Simulation summary

Na2KSb in Fm-3m / PBEsol+D3(BJ) / Poisson's ratio (Voigt–Reuss–Hill average) 0.186 / polycrystalline longitudinal sound velocity 3.816 km/s / aggregate shear-wave velocity V_S 2.370 km/s / Debye temperature from elastic constants 261.7 K
Ga2Cr2Se5 in P-3m1 / LDA / Poisson's ratio (Voigt–Reuss–Hill average) 0.277
Al3Co2Si in Fd-3m / HISS / Poisson's ratio (Voigt–Reuss–Hill average) 0.232
RuCuAl in F-43m / PBEsol / Poisson's ratio (Voigt–Reuss–Hill average) 0.454
VScF6 in Fm-3m / PBEsol / Poisson's ratio (Voigt–Reuss–Hill average) 0.309 / polycrystalline longitudinal sound velocity 7.632 km/s / aggregate shear-wave velocity V_S 4.016 km/s / Debye temperature from elastic constants 540.2 K